Calculated properties

Calculations on TiVFe4Si2 (P4/mmm) with DFT (r2SCAN) yield a magnetic moment of 0.00 μB per formula unit. Calculations on Ta2Os4BeSi (P4/mmm) with DFT (r2SCAN) yield a magnetic moment of 0.00 μB per formula unit. Calculations on NaZr3N4 (Pm-3m) with DFT (r2SCAN) yield a net moment per formula unit of 0.00 μB. With r²SCAN+rVV10, we obtain for beryllium oxide (BeO) (Pbam) a net moment of 0.00 μB per formula unit. With DFT (r2SCAN), we obtain for LuB3O6 (R3) a net moment per formula unit of 0.00 μB. With DFT (r2SCAN), we obtain for BaZnSn (P-6m2) a magnetic moment of 0.00 μB per formula unit. With DFT (r2SCAN), we obtain for Ba9Mn7O21 (R-3c) a total spin moment of 0.00 μB per formula unit. With DFT (r2SCAN), we obtain for Y3Fe2Si3 (Cmcm) a total magnetic moment per formula unit of 0.00 μB. With hybrid DFT (HSE06), we obtain for paraelectric LiNbO3 (R-3c) a magnetic moment per formula unit of 0.00 μB. Calculations on CoFePt2 (I-4m2) with TM (remark: not the ground state) yield a net moment of 1.33 μB/formula unit. Calculations on chalcopyrite AgGaSe2 (I-42d) with DFT (r2SCAN) yield a net magnetic moment of 0.00 μB/formula unit. Calculations on NbMo2In9 (Fmmm) with LDA (VWN) (remark: another spin order may be lower) yield a total magnetic moment of 1.05 μB/formula unit. Calculations on Heusler MnRh2Ge (Fm-3m) with DFT (PBEsol) yield a total magnetic moment per formula unit of 4.58 μB. With DFT (r2SCAN), we obtain for Rb2KCrF6 (Fm-3m) a magnetic moment of 3.0 μB per formula unit. With hybrid DFT (HSE06), we obtain for Ag2MgGeO4 (I-4) a total spin moment per formula unit of 0.00 μB. With rev-vdW-DF2, we obtain for Ta2Te (P4/nmm) a magnetic moment of 0.00 μB/formula unit.